Computed values

CaCl4Mn (P2/m); r²SCAN+U+rVV10; monolayer electron affinity: 3.10 eV; monolayer thickness between outermost atomic centers: 2.85 Å; strain ε of the layer when freed from the bulk: 0.0 %; stacking period per layer in the parent crystal: 5.81 Å; minimum interlayer atom–atom distance: 3.64 Å
MnBrF (P2$_{1}$/m, #11); r²SCAN+U+rVV10; monolayer electron affinity: 2.59 eV; monolayer thickness between outermost atomic centers: 3.37 Å; strain ε of the layer when freed from the bulk: 0.0 %; stacking period per layer in the parent crystal: 5.75 Å; minimum interlayer atom–atom distance: 3.30 Å
cobalt dioxide (P-3m1, #164); r²SCAN+U+rVV10; monolayer electron affinity: 7.14 eV; monolayer thickness between outermost atomic centers: 1.87 Å; stacking period per layer in the parent crystal: 4.35 Å; minimum interlayer atom–atom distance: 2.96 Å
UGaCl$_{6}$ (C2/m, #12); r²SCAN+rVV10; monolayer electron affinity: 5.51 eV; monolayer thickness between outermost atomic centers: 3.49 Å; stacking period per layer in the parent crystal: 5.32 Å; minimum interlayer atom–atom distance: 3.60 Å
GaYF$_{6}$ (C2/m, #12); r²SCAN+rVV10; monolayer electron affinity: 2.56 eV; monolayer thickness between outermost atomic centers: 2.52 Å; stacking period per layer in the parent crystal: 3.88 Å; minimum interlayer atom–atom distance: 2.67 Å
MoFeCl$_{6}$ (P-31c, #163); r²SCAN+U+rVV10; monolayer electron affinity: 5.64 eV; net moment μ$_{net}$ of the free-standing layer: 2 μB per formula unit; monolayer thickness between outermost atomic centers: 2.76 Å; strain ε of the layer when freed from the bulk: 0.2 %; stacking period per layer in the parent crystal: 5.79 Å; minimum interlayer atom–atom distance: 3.62 Å
Sb2SiTe4 (R-3m); r²SCAN+rVV10; monolayer electron affinity: 4.13 eV; monolayer thickness between outermost atomic centers: 10.75 Å; strain ε of the layer when freed from the bulk: -0.3 %; stacking period per layer in the parent crystal: 13.76 Å; minimum interlayer atom–atom distance: 3.89 Å
Na$_{2}$SeI$_{6}$ (R-3, #148); r²SCAN+rVV10; monolayer electron affinity: 4.69 eV; monolayer thickness between outermost atomic centers: 3.38 Å; strain ε of the layer when freed from the bulk: -0.3 %; stacking period per layer in the parent crystal: 6.51 Å; minimum interlayer atom–atom distance: 4.02 Å
TlPH$_{2}$Se$_{2}$ (C2/m, #12); r²SCAN+rVV10; monolayer electron affinity: 3.36 eV; monolayer thickness between outermost atomic centers: 4.97 Å; stacking period per layer in the parent crystal: 5.46 Å; minimum interlayer atom–atom distance: 2.27 Å